First-principles data

According to r²SCAN+rVV10, GeSb2Te4 (10-17) (R3m, no. 160) (remark: may be polar) has a surface energy of 0.4 J/m2.
According to r²SCAN+U, Cs3CoN6O12 (111) (Fm-3, no. 202) (outermost layer half a plane of Cs, subsurface 3 O) has a surface energy of 0.2 J/m2.
According to DFT-r2SCAN, the (103) surface of SrGeOSe2 (P212121) (ending in SrO (out of SrO2Se) over Se, Se, OSe (out of SrO2Se) and GeSe) has a surface energy of 0.5 J/m2.
At the DFT-r2SCAN level, the (001) surface of Zr2Ta2C3 (C2/m) shows a surface energy of 2.5 J/m2.